Compound, System, Method, "κL along c at room temperature (r2SCAN+U, phonon BTE) [W/(m K)]"
3R-silver cobaltite, temperature: 300, r2SCAN+U, 41.99